Within r²SCAN, Mg3Pd (space group P6_3/mmc) is found to have an optical absorption per unit volume of a small spherical particle in water between 400 and 700 nm of 27 μm²/μm³ and an optical absorption per unit volume of a small spherical particle in water between 700 and 1350 nm of 2.6 μm²/μm³.
Within PBEsol, Gd substituting for Y in fergusonite YNbO4 (space group C2/c) (1 in 4) is found to have a substitution energy E_sub of 0.24 eV.
Within DD-RSH-CAM, Na2SnI4 (space group Cmmm) is found to have a calculated band gap E_g of 3.61 eV.
Within r2SCAN shifted to the HSE06 gap, K2PbTeO6 (space group R3) is found to have a refractive index perpendicular to the c axis at 589 nm of 1.94 and a real part of the refractive index for E ∥ c at 589 nm of 1.83.
Within PBEsol, LiNbO3-type ZnTiO3 (space group R3c) is found to have a lowest optical-branch frequency at the BZ center (negative for an imaginary mode) of 122.4 cm-1, an orientation-averaged phonon thermal conductivity at 300 K of 4.658 W/m·K, a lattice thermal conductivity perpendicular to the c axis at 300 K of 4.520 W/m·K, a lattice thermal conductivity in the c direction at 300 K of 4.933 W/m·K and a lattice thermal conductivity (κ_xx + κ_yy + κ_zz)/3 at 300 K with one isotope per element of 4.684 W/m·K.
CsCl-type NiMn (+4.5% [001] uniaxial strain) was studied in LDA, where its DOS within ~0.2 eV of E_F equals 0.811 states/eV per atom, its mean magnitude of the group velocity on the Fermi surface equals 3.223 10⁵ m/s, its spin polarisation of the electronic states near the Fermi level equals -53.20 % and its largest local magnetic moment (spin contribution) equals 3.354 μB.
An oxygen self-interstitial (O_i) in cubic antiperovskite Ca3GeO (space group Pm-3m) (growth conditions giving the lowest defect formation energy) was studied in r2SCAN with HSE06 band edges (remark: further charges may be stable), where its formation energy in the 0 charge state with the Fermi level at the valence band maximum equals 2.18 eV, its formation energy in the -1 charge state with the Fermi level at the valence band maximum equals 2.91 eV and its formation energy in the -2 charge state with the Fermi level at the valence band maximum equals 3.92 eV.
Within r²SCAN, a neutral Zn vacancy in CaZnSi3O8 (space group P-1) (Zn-rich) is found to have a variation of the total magnetic moment of 0.0 μB.
SnSi3 (space group R3m) ((0001) biaxial strain, ε = +1.6%) was studied in PBEsol on HSE06 bands + SOC (remark: doubtful), where its isotropically averaged electron mobility μ_e at 300 K equals 493.9 cm² V⁻¹ s⁻¹ and its μ_n (∥ strain plane, avg., 300 K) equals 669.7 cm² V⁻¹ s⁻¹.
PdAuIn3 (space group P2/m) was studied in r²SCAN, where its calculated band gap E_g equals 0.00 eV.
Within r²SCAN, La6C3F2 (space group C2/m) is found to have an elastic constant C46 of 4.9 GPa.
AgAlSeS (space group Cc) was studied in r²SCAN, where its elastic constant C11 equals 95.8 GPa, its elastic constant C12 equals 40.9 GPa, its elastic constant C13 equals 54.1 GPa, its elastic constant C22 equals 98.2 GPa, its elastic constant C23 equals 55.9 GPa and its elastic constant C33 equals 74.2 GPa.
Within HSE06, antisite titanium on the strontium sublattice (Ti_Sr) in Ruddlesden-Popper Sr2TiO4 (space group I4/mmm) (remark: further charges may be stable) is found to have a charge-state transition level (2+/+) referenced to the VBM of 3.50 eV and a charge-state transition level (2+/+) under the CBM of 0.01 eV.
Within r2SCAN+rVV10, NaPb2AcS4 (space group I4/mmm) is found to have a distance to the convex hull of 0.0 meV/atom, a cohesive energy of 4.34 eV atom⁻¹, a theoretical density of 6.23 g cm⁻³ and an E_form (SOC) of -1.340 eV atom⁻¹.
Experiment gives CaFeSi2O6 (C2/c) a bulk modulus of 120 GPa (hedenbergite). clinopyroxene CaFeSi2O6 was studied in LAK, where its bulk modulus equals 122 GPa.
Within r2SCAN+rVV10, NiPtTe2 (space group R3m) is found to have a width of the hyperbolic frequency range of 0.00 eV and an absorptive part ε_2 of the interband dielectric function averaged from 800 to 2500 nm of 32.
Within vdW-DF3-opt1, CS2 (space group Pbcn) (at 2 GPa) is found to have a mean atomic volume of 20.9 Å³ per atom.
NaBa3NbO6 (space group R-3c) was studied in HSE06, where its calculated direct band gap equals 4.64 eV and its calculated E_g^SOC equals 4.63 eV.
Antisite oxygen on the fluorine sublattice (O_F) in ZnTaO3F (space group P-1) was studied in r2SCAN with HSE06 band edges (remark: further charges may be stable), where its ZPL of the conduction-band-to-defect transition (initial charge state 0) equals 4.35 eV, its relaxation energy for electron capture in charge state 0 equals 1.50 eV, its average phonon energy for electron capture in charge state 0 equals 45 meV, its Huang–Rhys factor (lower bound) for electron capture in the 0 charge state equals 33.4, its configuration-coordinate crossing-point barrier for electron capture by the 0 charge state equals 1.35 eV and its luminescence peak if a centre of charge 0 captures an electron radiatively equals 2.85 eV.
Within r²SCAN, Sr5Ga2Al3Sn (space group P-6m2) (remark: metallic, and in good metals electrons carry most of the heat) is found to have a ratio of bulk modulus to shear modulus of 1.51, a longitudinal elastic wave velocity (v_l) of 4.26 km/s, a transverse speed of sound of 2.53 km/s, an average sound velocity of 2.80 km/s, a Debye temperature (Θ_D) of 274 K and a glass limit of κ_lat of 0.56 W/m·K.
Ba3Ge5 (space group Cmcm) was studied in r²SCAN, where its ħω_ph at 50% of cumulative ρ(77 K) equals 12 meV.
When HBO2 (P21/c) is measured, the formation enthalpy is -189.8 kcal/mol (II, monoclinic, single crystal, 298 K, solution calorimetry). Within r2SCAN+rVV10, β-HBO2 is found to have an E_f of -2.04 eV atom⁻¹.
Within TPSS, KSbO2 (space group C2/c) (remark: doubtful: it includes the strain energy of another functional's geometry) is found to have an E_f of -1.58 eV atom⁻¹.
Within r2SCAN+U, Ni5O8 (space group R-3m) is found to have a mean atomic volume of 10.2 Å³ per atom.